Cu3Au-type Ir3Sc was studied in DFT (LDA), where its average DOS within approximately ±0.2 eV of the Fermi level equals 0.999 states/eV per atom and its average vF equals 4.133 10⁵ m/s.

Within DFT-PBEsol, the (10-10) surface of Pd2Te3 (P-3m1) (3.5 Å film) is found to have an average DOS within approximately ±0.2 eV of the Fermi level of 0.282 states/eV per atom.